First-principles data

CdZnSn2Sb4 (No. 82) (at 300 K) was studied in r2SCAN+rVV10, where its lattice contribution to the thermal conductivity equals 7.1 W/(m K), its lattice thermal conductivity without isotope scattering equals 7.2 W/(m K), its phonon thermal conductivity for a grain size of 100 nm equals 3.1 W/(m K), its phonon thermal diffusivity D_ph equals 5.8 mm²/s, its C_V/V equals 1.22 MJ/(m³ K) and its heat-capacity-weighted anharmonic linewidth (% of frequency) equals 1.2.

Within r2SCAN + SOC, electrons in ZnC2O4N4H6 (Pc) is found to have a S (900 K, doping 1e+18 cm⁻³) of -738 uV/K, a S (900 K, doping 1e+19 cm⁻³) of -539 uV/K, a S (900 K, doping 1e+20 cm⁻³) of -342 uV/K and a S (900 K, doping 1e+21 cm⁻³) of -156 uV/K.

Within r²SCAN, Ti2NbGe2 (No. 127) is found to have a g(E_F) of 0.47 per eV per atom.

N-type carriers in RhV3O9 (No. 15) was studied in HSE06 + SOC, where its S (600 K, doping 1e+18 cm⁻³) equals -648 uV/K, its S (600 K, doping 1e+19 cm⁻³) equals -451 uV/K, its S (600 K, doping 1e+20 cm⁻³) equals -263 uV/K and its S (600 K, doping 1e+21 cm⁻³) equals -114 uV/K.

ScTa5 (No. 8) (at 1 GPa) was studied in HSEsol+SOC, where its density of states within about 0.2 eV of the Fermi energy equals 0.711 states/eV per atom.

SrRh3Ge2 (No. 191) was studied in r²SCAN (remark: metallic, and in good metals electrons carry most of the heat), where its Pugh ratio (K/G) equals 1.84, its longitudinal sound velocity equals 5.42 km/s, its shear wave velocity equals 3.04 km/s, its average sound velocity equals 3.39 km/s, its T_Debye equals 388 K and its minimum lattice thermal conductivity equals 0.95 W/(m K).

La12Sc8Al11BO48 (I-4) was studied in HSE, where its ΔE_f equals -3.47 eV/atom.

A complex of a lanthanum atom occupying a hafnium lattice site and a boron atom occupying a silicon lattice site (La_Hf–B_Si) in hafnon (HfSiO4) was studied in PBE0, where its binding energy E_b for (B_Si-La_Hf)× from B_Si• + La_Hf′ (positive means attraction) equals 1.58 eV, its binding energy E_b for (B_Si-La_Hf)′ from B_Si× + La_Hf′ (positive means attraction) equals 0.60 eV and its binding energy E_b for (B_Si-La_Hf)′′ from B_Si′ + La_Hf′ (positive means attraction) equals -0.08 eV.

Within r²SCAN, Ni6Pt5Ge (No. 71) is found to have a Ni 3d projected DOS at the Fermi level (states/eV per Ni atom) of 1.51, a Pt 5d projected DOS at the Fermi level (states/eV per Pt atom) of 0.62, a Ge 4s projected DOS at the Fermi level (states/eV per Ge atom) of 0.071 and a Ge 4p projected DOS at the Fermi level (states/eV per Ge atom) of 0.26.

HfTi2AlN (Cmcm) was studied in HSE, where its average volume per atom equals 14.6 Å3/atom.

Within r²SCAN, Ni6CuZn (No. 187) is found to have a total magnetic moment per atom of 0.41 μB per atom.

Fe2Te3Se (No. 6) was studied in r²SCAN, where its elastic stiffness constant C11 equals 123 GPa, its elastic stiffness constant C12 equals 29.5 GPa, its elastic stiffness constant C13 equals 32.5 GPa, its elastic stiffness constant C22 equals 66.7 GPa, its elastic stiffness constant C23 equals 21.8 GPa and its elastic stiffness constant C33 equals 102 GPa.

As_i diffusion in rhombohedral YOF (singly negative) was studied in HSE (remark: The lowest form's or the saddle's largest moves, in the smaller cell and then in HSE06, add up to over 0.8 Å, so HSE06's value is less sure), where its 3D migration barrier equals 0.98 eV.

Within r2SCAN+rVV10, a V (100)/rock-salt NbN (100) junction is found to have a work of separation W_sep of 5.36 J/m², a shortest nearest-neighbour distance across the interface of 1.97 angstrom and a Φ(film) − Φ(substrate) of 0.490 eV.

Y6Sn2SbSe3 (No. 12) was studied in r2SCAN+rVV10 (remark: metallic, and in good metals electrons carry most of the heat), where its Pugh ratio (K/G) equals 1.62, its longitudinal sound velocity equals 4.59 km/s, its shear wave velocity equals 2.67 km/s, its average sound velocity equals 2.96 km/s, its T_Debye equals 294 K and its minimum lattice thermal conductivity equals 0.61 W/(m K).

La3Mg2Ga (No. 65) was studied in r²SCAN, where its absorption cross section per particle volume (C_abs/V) for a small sphere immersed in water, 400 to 700 nm equals 18 μm²/μm³ and its absorption cross section per particle volume (C_abs/V) for a small sphere immersed in water, 700 to 1350 nm equals 4.2 μm²/μm³.